DFT results

formula  symmetry  case  theory  remark  result
portlandite Ca(OH)$_{2}$  -  -  r2SCAN+rVV10  -  effective mass of electrons 0.50 m_e
CdGa2TeSe3  P1  -  hybrid DFT (HSE06)  -  calculated band gap 2.2 eV
Cu$_{2}$SrSnSe$_{4}$  I$\bar{4}$2m  under 6 GPa pressure  DFT (r2SCAN)  -  lattice parameter along the a axis 6.731 Å; lattice constant c 7.851 Å; ρ 6.062 g/cm³; mean nearest-neighbour distance 2.541 Å; shortest Se–neighbor distance in the first coordination shell 2.460 Å; longest Se–neighbour distance in the first coordination sphere 2.501 Å
CaSc$_{2}$Pd$_{3}$  P4/mmm  -  DFT (r2SCAN)  -  unscreened Drude plasma energy 5.62 eV; minimum unscreened plasma energy over polarizations 5.41 eV; energy of the lowest plasmon mode 10.41 eV; plasmonic figure of merit −ε′/ε″ at 633 nm 0.84; solar absorptance α$_{s}$ (opaque) 36 %; daylight transmittance of a 10 nm film 51 %
Ba2PtZrO6  Fm-3m  at 300 K  DFT (r2SCAN)  -  third- to second-order force ratio F$_{3}$/F$_{2}$ in percent at classical thermal displacements 14; four-phonon percentage of the total scattering rate of heat-carrying phonons 5; coherences' conductivity κ$_{C}$ as a percentage of total lattice thermal conductivity 3
NbAsO4  Pna21  -  r2SCAN + spin-orbit coupling  -  SOC-induced valence-band spin splitting 0.00 meV; energy separation of the spin-split conduction bands 61 meV
CrV$_{2}$Se$_{4}$S$_{2}$  P3m1  -  r2SCAN+rVV10  -  unscreened plasma frequency 1.32 eV; root-mean-square Fermi velocity 2.26 ×10⁵ m/s; product of electrical resistivity ρ and carrier mean free path λ 75.6 ×10⁻¹⁶ Ω m²; smallest principal plasma frequency 0.11 eV; maximum plasma energy ħω_p 1.61 eV; figure of merit ρλ along the optimal transport axis 50.6 ×10⁻¹⁶ Ω m²
Sr$_{2}$Fe$_{2}$OSe$_{2}$F$_{2}$  I4/mmm  -  DFT (r2SCAN)  -  elastic tensor component C$_{11}$ 149 GPa; elastic tensor component C$_{12}$ 66.3 GPa; elastic tensor component C$_{13}$ 48.9 GPa; elastic tensor component C$_{33}$ 79.8 GPa; elastic tensor component C$_{44}$ 43.4 GPa; elastic tensor component C$_{66}$ 49.5 GPa
Pt$_{3}$AuBi$_{8}$  R$\bar{3}$  -  r2SCAN+rVV10  -  Pt 5d partial density of states at the Fermi level per eV per Pt atom 0.20; Au 5d partial density of states at the Fermi level per eV per Au atom 0.11; Bi 6s partial density of states at the Fermi level per eV per Bi atom 0.042; Bi 6p partial density of states at the Fermi level per eV per Bi atom 0.34
C11b Cr$_{2}$Al  I4/mmm  Al-site Zn, 1 out of 9  hybrid DFT (HSE06)  -  mean density of states in a window of roughly ±0.4 eV centred on E$_{F}$ 0.466 states/eV per atom
Si$_{2}$Se  Cmcm  p-type carriers  HSE06 + spin-orbit coupling  -  Seebeck coefficient α for a doping density of 1e+18/cm³ at 300 K 408 uV/K; Seebeck coefficient α for a doping density of 1e+19/cm³ at 300 K 217 uV/K; Seebeck coefficient α for a doping density of 1e+20/cm³ at 300 K 70 uV/K
Ba2ZnSe2F2  P-4m2  -  DFT (r2SCAN)  -  effective mass of electrons 0.34 m_e
LiYO$_{2}$  P4/nmm  in the LiBiO$_{2}$ lattice  TPSS  -  effective mass of electrons 0.60 m_e
KNaCe2S4  Imma  -  r2SCAN+rVV10  -  net magnetization 0.2 μB/atom
Pd$_{6}$Cu$_{2}$Ag  Fmmm  -  DFT (r2SCAN)  -  4d orbital population per Pd atom (occupied states) 9.4; Pd 4d-band center vs. E$_{F}$ (occupied states) -2.34 eV; 3d orbital population per Cu atom (occupied states) 9.8; Cu 3d-band center vs. E$_{F}$ (occupied states) -1.96 eV; 4d orbital population per Ag atom (occupied states) 9.8; Ag 4d-band center vs. E$_{F}$ (occupied states) -4.41 eV
CrSnTe$_{3}$  P2$_{1}$/m  -  r2SCAN+rVV10  -  calculated band gap with SOC 0.00 eV
Sc$_{2}$Mg$_{2}$Ni$_{3}$  R$\bar{3}$m  -  DFT (r2SCAN)  -  hyperbolic bandwidth 0.00 eV; absorptive part ε$_{2}$ of the interband dielectric function averaged from 800 to 2500 nm 36
RhCu4Al3  P3m1  -  MACE-MPA-0 (machine-learned potential)  without LO-TO splitting  highest-frequency Γ mode without LO–TO splitting 324 1/cm
Pt$_{5}$AuIn$_{2}$  I4/mmm  -  optB88-vdW  doubtful: the average over energy may be far from the value at the Fermi level itself, and can even change the other way  mean density of states in a window of roughly ±0.2 eV centred on E$_{F}$ 0.577 states/eV per atom
Sr$_{2}$Pd$_{3}$AuSn$_{4}$  P$\bar{4}$m2  -  DFT (r2SCAN)  -  Sr 4d partial density of states at the Fermi level per eV per Sr atom 0.43; Pd 4d partial density of states at the Fermi level per eV per Pd atom 0.23; Au 5d partial density of states at the Fermi level per eV per Au atom 0.12; Sn 5s partial density of states at the Fermi level per eV per Sn atom 0.053; Sn 5p partial density of states at the Fermi level per eV per Sn atom 0.51
(100)-oriented Sc$_{4}$RuPt$_{3}$ surface  P4/mmm  terminated by a half-occupied layer of Sc, with RuPt$_{3}$ beneath  DFT (r2SCAN)  -  directionally averaged tensile surface stress 1.5 N/m
C28H28Cl6Fe2N4O2S2  P-1  -  r2SCAN+rVV10 shifted to the HSE06 gap  -  long-wavelength limit of the optical refractive index n$_{∞}$ 1.79; high-frequency dielectric constant 3.21; n at 589 nm 1.83; double refraction at long wavelengths 0.082; birefringence at 589 nm 0.100; ν$_{d}$ 27
CuPdPt$_{2}$O$_{6}$  Cmmm  -  r2SCAN+U  -  net magnetization 0.0 μB/atom
ErWO$_{4}$Cl  C2/m  -  DFT (r2SCAN)  -  m$_{h}$* along c 0.56 m_e